First-principles data

Within r²SCAN, Mn3Cr3Se8 (R-3m) is found to have an electrons per atom (filled shells, Mn 3d) of 5.3, a band centre from the Fermi level (filled shells, Mn 3d) of -3.75 eV, an electrons per atom (filled shells, Cr 3d) of 4.7, a band centre from the Fermi level (filled shells, Cr 3d) of -2.70 eV, an electrons per atom (filled shells, Se 4p) of 4.8 and a band centre from the Fermi level (filled shells, Se 4p) of -3.40 eV.